Simulation summary

Task: estimate the HSE06 result for As<sub>Ga</sub> in GaAl<sub>3</sub>As<sub>4</sub> (space group P-43m, No. 215).
Answer: double donor level (+/2+) above E<sub>v</sub> 0.65 eV, double donor level (+/2+) below E<sub>c</sub> 1.25 eV, donor level (0/+) above E<sub>v</sub> 1.07 eV and donor level (0/+) below E<sub>c</sub> 0.83 eV

Q: What does r2SCAN+rVV10 with HSE06 band edges give for interstitial Cl in Na3DyCl6 (space group P21/c) (remark: further charges may be stable; 4f levels left out)?
A: The transition level (-/+) above E<sub>v</sub> is 1.76 eV and the transition level (-/+) below E<sub>c</sub> is 5.00 eV.

Task: estimate the HSE06 result for S<sub>F</sub> in potassium hexafluoroarsenate (space group R-3m, No. 166) (remark: further charges may be stable).
Answer: triple donor level (2+/3+) above E<sub>v</sub> 1.93 eV, triple donor level (2+/3+) below E<sub>c</sub> 6.03 eV, double donor level (+/2+) above E<sub>v</sub> 2.04 eV, double donor level (+/2+) below E<sub>c</sub> 5.92 eV, donor level (0/+) above E<sub>v</sub> 3.38 eV and donor level (0/+) below E<sub>c</sub> 4.58 eV

Q: What does PBE0 give for C on Al's site next to interstitial H in alpha-Al2O3 (space group R-3c) (remark: C_Al–H_i(-2) has rearranged away from the named sites; the host may rearrange around C_Al–H_i(-3))?
A: The triple acceptor level (3-/2-) above E<sub>v</sub> is 6.90 eV.